Calculated properties

r²SCAN run on CrZn12 (I4/mmm) finished: product of resistivity and electron mean free path along the least favourable axis = 17.9 ×10⁻¹⁶ Ω m², transport spin polarisation = -17 %
r2SCAN+U run on Na2MnCl4 (Pbam, #55) finished: single-axis rms displacement u_rms (Na, 298 K) = 0.168 Å, single-axis rms displacement u_rms (Mn, 298 K) = 0.128 Å, single-axis rms displacement u_rms (Cl, 298 K) = 0.134 Å